First-principles data

C<sub>16</sub>H<sub>15</sub>FN<sub>2</sub>Pd [C2/c, #15]
functional: r2SCAN+rVV10 shifted to the HSE06 gap
principal index of refraction at λ = 589 nm with vibration direction 12° from c: 1.76
refractive index at 589 nm in a direction 15° from the a axis: 1.88
refractive index n<sub>b</sub> at 589 nm: 1.91